| crystal | space group | functional | compression modulus [GPa] |
|---|---|---|---|
| CsHfO2F | P4/mmm | r2SCAN+rVV10 | 138 |
| Zr3Pd2PtZn3 | P-62m, hexagonal | r2SCAN | 145 |